First-principles data

PET-OMat-S (machine-learned potential) run on Pb₄Cd₂S₃Se₃ (C2/m, No. 12) finished: cell volume V = 634.2 Å³, number of formula units Z = 2
r²SCAN run on Hf₂Ga₃ (Fdd2, No. 43) finished: conventional cell volume (Z = 8) = 694.8 Å³